Q: What does SevenNet-l3i5 (machine-learned potential) give for TiTaN₂ in P3m1, #156?
A: The volume of the unit cell (4 atoms) is 50.73 Å³ and the volume per atom is 12.68 Å³.

Task: estimate the rev-vdW-DF2 result for Sr₄Se₃ in R-3m, #166.
Answer: unit-cell volume (hexagonal axes) 731.0 Å³ and number of formula units Z 3

Task: estimate the r²SCAN result for Sr3Cd3Si4O14 in Cm.
Answer: volume of the conventional unit cell (48 atoms) 700.8 Å³

Q: What does HSE give for Li2TiO3 in R-3c?
A: The volume of the conventional unit cell (hexagonal axes, Z = 6) is 297.4 Å³.

Task: estimate the MACE-MPA-0 (machine-learned potential) result for MnNi₄Si₅Ge in Cm, #8.
Answer: unit cell volume (Z = 2) 304.0 Å³ and volume per atom 13.82 Å³

Task: estimate the r²SCAN+U result for Sr₂NiFeO₆ in Fm-3m, #225.
Answer: unit cell volume (40 atoms) 448.4 Å³

Task: estimate the GGA-PBEsol result for PbSnSSe in R3m, #160.
Answer: unit cell volume (hexagonal axes, 48 atoms) 1245 Å³

Task: estimate the GGA-PBEsol result for Ba₂Fe₂OS₂F₂ in I4/mmm, #139.
Answer: unit cell volume (18 atoms) 312.5 Å³ and volume per atom 17.36 Å³

Q: What does r²SCAN give for Y₂SnC in P6₃/mmc, #194?
A: The volume of the conventional unit cell is 180.0 Å³ and the number of formula units Z is 2.

Task: estimate the GAM result for LuCoH₆ in R-3m, #166.
Answer: cell volume (hexagonal axes) 177.8 Å³ and number of formula units Z 3

Task: estimate the r²SCAN result for CoAu₃ in P4/mmm, #123 (remark: not the ground state).
Answer: cell volume V 64.63 Å³, number of atoms in the cell 4 and volume per atom 16.16 Å³

Task: estimate the LDA result for WMoO₂S₂ in P-6m2, #187.
Answer: conventional cell volume 83.82 Å³ and number of formula units Z 1

Q: What does r²SCAN give for Tm₄Ni₂InGe₄ in C2/m, #12?
A: The unit cell volume is 416.9 Å³, the number of atoms in the cell is 22 and the volume per atom is 18.95 Å³.

Q: What does WC give for Li₂SrNb₂O₇ in I4/mmm, #139?
A: The unit-cell volume is 282.5 Å³, the number of atoms in the cell is 24 and the volume per atom is 11.77 Å³.

Task: estimate the GGA-PBEsol result for Mo₂TaVC₂ in Cm, #8.
Answer: cell volume 147.2 Å³, number of formula units Z 2 and volume per atom 12.27 Å³

Q: What does r²SCAN give for La3CoSn3 in C2/m?
A: The unit cell volume is 808.4 Å³, the number of formula units Z is 4 and the volume per atom is 28.87 Å³.

Task: estimate the r²SCAN result for MnFe₃Pd₃Ni in Pmm2, #25.
Answer: volume of the unit cell (Z = 1) 107.3 Å³

Task: estimate the MACE-MPA-0 (machine-learned potential) result for NaCdI₃ in R-3, #148.
Answer: unit cell volume (hexagonal axes, Z = 6) 1136 Å³

Task: estimate the HSE result for Nb₄GaC₂ in R-3m, #166.
Answer: volume of the conventional unit cell (hexagonal axes, Z = 3) 298.1 Å³

Task: estimate the PET-OMat-S (machine-learned potential) result for VAl₂ in I4/mmm, #139 (remark: not the ground state).
Answer: unit cell volume (Z = 2) 89.14 Å³

Q: What does r²SCAN give for Mo₅B₂As in I4/mcm, #140?
A: The volume of the unit cell is 410.2 Å³, the number of atoms in the cell is 32 and the volume per atom is 12.82 Å³.

Q: What does LDA give for ordered MgS₀.₅Se₀.₅ in I-42d, #122?
A: The unit cell volume is 385.7 Å³, the number of atoms in the cell is 16 and the volume per atom is 24.11 Å³.

Q: What does SevenNet-0 (machine-learned potential) give for TiMo in Pm-3m?
A: The cell volume V (2 atoms) is 31.65 Å³.

Task: estimate the SevenNet-0 (machine-learned potential) result for Mo₂NbN₃ in P-6, #174.
Answer: unit-cell volume 67.26 Å³, number of formula units Z 1 and volume per atom 11.21 Å³

Task: estimate the GGA-PBEsol result for SrAg₂GeS₃Se in P2, #3.
Answer: volume of the conventional unit cell (Z = 2) 360.3 Å³ and volume per atom 22.52 Å³

Q: What does LDA give for L10 ZnPt in P4/mmm?
A: The conventional cell volume is 27.08 Å³ and the number of formula units Z is 1.

Q: What does r²SCAN give for TiCSi2O8 in C2?
A: The unit cell volume is 286.9 Å³, the number of atoms in the cell is 24 and the volume per atom is 11.95 Å³.

Task: estimate the LDA result for ZnGeO₂ in P4/nmm, #129.
Answer: cell volume (8 atoms) 99.62 Å³

Task: estimate the r²SCAN+rVV10 result for Ti₃VC₂Ga₂ in P3m1, #156.
Answer: unit cell volume 104.0 Å³ and number of formula units Z 1

Task: estimate the r²SCAN result for In₂TeSe in P4mm, #99.
Answer: volume of the conventional unit cell 113.2 Å³ and number of formula units Z 1

Q: What does r²SCAN give for CuPt in P-6m2, #187?
A: The cell volume V is 27.33 Å³, the number of atoms in the cell is 2 and the volume per atom is 13.66 Å³.

Task: estimate the MACE-MPA-0 (machine-learned potential) result for Li₂Al₂SeS₃ in Pm, #6.
Answer: conventional cell volume 169.2 Å³ and number of atoms in the cell 8